Compound  Space group  Functional  Remark  Result
TiTaS  P4/nmm, No. 129  rVV10  -  cell volume V (6 atoms) 104.2 Å³
Ge2STe  P21/m  DFT-LDA  -  volume of the conventional unit cell (8 atoms) 181.4 Å³
Rb2MgH4  I4/mmm  GGA-PBEsol  -  unit cell volume (Z = 2) 236.6 Å³; volume per atom 16.90 Å³
CoRh2  Immm, No. 71  r²SCAN  -  conventional cell volume 79.20 Å³; number of formula units Z 2
BiIn2FeO6  R3, No. 146  r²SCAN  not the ground state  unit-cell volume (hexagonal axes) 387.9 Å³; number of atoms in the cell 30
La4PNTe2  P2/m, No. 10  r2SCAN+rVV10  -  unit-cell volume (8 atoms) 222.9 Å³
Mn5Ni6Al  Immm, No. 71  MACE-MPA-0 (machine-learned potential)  -  cell volume V 300.0 Å³; number of atoms in the cell 24
UNb3B6  Amm2, No. 38  GGA-PBE  -  volume of the conventional unit cell 239.6 Å³; number of formula units Z 2; volume per atom 11.98 Å³
CsLuO2  P63mc, No. 186  r²SCAN  -  unit cell volume 142.1 Å³; number of formula units Z 2
AuIn2  Fm-3m, No. 225  GGA-PBEsol  -  cell volume V 279.2 Å³; number of formula units Z 4; volume per atom 23.27 Å³
TaNb3P4  Pmm2, No. 25  GGA-PBEsol  -  cell volume (16 atoms) 255.8 Å³; volume per atom 15.99 Å³
InAl2Sb3  P3m1, No. 156  DFT-LDA  -  cell volume 179.3 Å³; number of formula units Z 1
HfSiC2  P63mc  GGA-PBEsol  -  conventional cell volume (8 atoms) 103.8 Å³; volume per atom 12.97 Å³
K2PdBr4 (potassium tetrabromopalladate)  I4/mmm, No. 139  MACE-MPA-0 (machine-learned potential)  -  volume of the conventional unit cell (Z = 2) 527.6 Å³
K2Zn2AlAs3  P3m1, No. 156  r²SCAN  -  cell volume 198.2 Å³; number of formula units Z 1; volume per atom 24.77 Å³
Ti3PdPtIn3  P-6, No. 174  r²SCAN  -  unit cell volume 145.0 Å³; number of atoms in the cell 8
Ga2Au2Sn  P3m1  r²SCAN  -  unit cell volume 106.5 Å³; number of formula units Z 1; volume per atom 21.30 Å³
AgNbO2(O2)  Pba2, No. 32  r²SCAN  -  volume of the conventional unit cell 153.8 Å³; number of atoms in the cell 12; volume per atom 12.82 Å³
BaPbZr2O6  Pmm2, No. 25  SevenNet-0 (machine-learned potential)  -  volume of the conventional unit cell 153.7 Å³; number of atoms in the cell 10
ScZnTlC2  P-4m2, No. 115  MACE-MPA-0 (machine-learned potential)  -  conventional cell volume 81.83 Å³; number of atoms in the cell 5; volume per atom 16.37 Å³
Li2CdTl  F-43m, No. 216  DFT-LDA  -  cell volume V 288.8 Å³; number of formula units Z 4
MgTa2N4  Fd-3m, No. 227  r²SCAN  -  unit-cell volume 678.7 Å³; number of atoms in the cell 56
KLaZr2O6  Pmm2, No. 25  SevenNet-l3i5 (machine-learned potential)  -  unit cell volume (10 atoms) 147.7 Å³; volume per atom 14.77 Å³
Sr5Fe2V3O14  P-3m1, No. 164  PBE+U  -  unit cell volume (Z = 1) 338.9 Å³